* Cd3MgSe4 [R3m, #160]: r2SCAN meta-GGA volume of the conventional unit cell (hexagonal axes, 24 atoms) 677.3 Å³
* θ-dinickel silicide: DFT (PBE) conventional cell volume (Z = 2) 66.51 Å³, volume per atom 11.08 Å³
* C52H32N6 [P-1, #2]: vdW-DF3-opt1 (remark: doubtful: the cell isn't fully relaxed) unit cell volume 885.2 Å³, number of atoms in the cell 90
* Ir2CuAl [P4mm]: r2SCAN meta-GGA unit cell volume (4 atoms) 52.89 Å³